DFT (r2SCAN) run on CaSeO3 (space group Pnma), at 300 K finished: frequency ω at which the normalized cumulative κL of 100 nm grains reaches 50% = 81 1/cm, frequency ω at which the normalized cumulative κL of 100 nm grains reaches 90% = 200 1/cm
DFT (r2SCAN) run on orthorhombic Cr3C2, T = 600 K finished: frequency ω at which the normalized cumulative κL of 100 nm grains reaches 50% = 148 1/cm, frequency ω at which the normalized cumulative κL of 100 nm grains reaches 90% = 286 1/cm
DFT (r2SCAN) run on Al2CuAgSe4 (space group I-42m), T = 300 K finished: frequency ω at which the normalized cumulative κL of 100 nm grains reaches 50% = 74 1/cm, frequency ω at which the normalized cumulative κL of 100 nm grains reaches 90% = 168 1/cm
DFT (r2SCAN) run on Mg4CaS5 (space group C2/m), T = 600 K finished: frequency ω at which the normalized cumulative κL of 100 nm grains reaches 50% = 116 1/cm, frequency ω at which the normalized cumulative κL of 100 nm grains reaches 90% = 256 1/cm
r2SCAN+U run on ScSnMoO6 (space group P42nm), at 600 K finished: frequency ω at which the normalized cumulative κL of 100 nm grains reaches 50% = 99 1/cm, frequency ω at which the normalized cumulative κL of 100 nm grains reaches 90% = 253 1/cm
r2SCAN+rVV10 run on CdDyCsSe3 (space group Cmcm), T = 600 K finished: frequency ω at which the normalized cumulative κL of 100 nm grains reaches 50% = 40 1/cm, frequency ω at which the normalized cumulative κL of 100 nm grains reaches 90% = 122 1/cm
DFT (r2SCAN) run on AuAgSe4 (space group P2/c), T = 300 K finished: frequency ω at which the normalized cumulative κL of 100 nm grains reaches 50% = 30 1/cm, frequency ω at which the normalized cumulative κL of 100 nm grains reaches 90% = 79 1/cm
DFT (r2SCAN) run on LaBN2 (space group P-1), T = 600 K finished: frequency ω at which the normalized cumulative κL of 100 nm grains reaches 50% = 68 1/cm, frequency ω at which the normalized cumulative κL of 100 nm grains reaches 90% = 284 1/cm
r2SCAN+rVV10 run on Sn3S4 (space group C2/m), T = 300 K finished: frequency ω at which the normalized cumulative κL of 100 nm grains reaches 50% = 58 1/cm, frequency ω at which the normalized cumulative κL of 100 nm grains reaches 90% = 186 1/cm
DFT (r2SCAN) run on AgYSeS (space group Cmm2), T = 300 K finished: frequency ω at which the normalized cumulative κL of 100 nm grains reaches 50% = 49 1/cm, frequency ω at which the normalized cumulative κL of 100 nm grains reaches 90% = 164 1/cm
DFT (r2SCAN) run on MgInGaF6 (space group P312), at 300 K finished: frequency ω at which the normalized cumulative κL of 100 nm grains reaches 50% = 109 1/cm, frequency ω at which the normalized cumulative κL of 100 nm grains reaches 90% = 293 1/cm
r2SCAN+U run on CrWO3 (space group P21/c), at 600 K finished: frequency ω at which the normalized cumulative κL of 100 nm grains reaches 50% = 73 1/cm, frequency ω at which the normalized cumulative κL of 100 nm grains reaches 90% = 153 1/cm
DFT (r2SCAN) run on SnEuTeO6 (space group P312), T = 600 K finished: frequency ω at which the normalized cumulative κL of 100 nm grains reaches 50% = 65 1/cm, frequency ω at which the normalized cumulative κL of 100 nm grains reaches 90% = 200 1/cm
DFT (r2SCAN) run on BaGe6N8 (space group Imm2), T = 300 K finished: frequency ω at which the normalized cumulative κL of 100 nm grains reaches 50% = 126 1/cm, frequency ω at which the normalized cumulative κL of 100 nm grains reaches 90% = 260 1/cm
DFT (r2SCAN) run on ScBeLa3S7 (space group P6_3), T = 600 K finished: frequency ω at which the normalized cumulative κL of 100 nm grains reaches 50% = 45 1/cm, frequency ω at which the normalized cumulative κL of 100 nm grains reaches 90% = 239 1/cm
r2SCAN+rVV10 run on Ba6SeS5 (space group C2/m), T = 300 K finished: frequency ω at which the normalized cumulative κL of 100 nm grains reaches 50% = 55 1/cm, frequency ω at which the normalized cumulative κL of 100 nm grains reaches 90% = 101 1/cm